Computed values

Crystal	Symmetry	Functional	Reflectance trough wavelength [nm]	Reflectance at the dip minimum [%]
SrRhBi	Pnma	r2SCAN+rVV10	520	30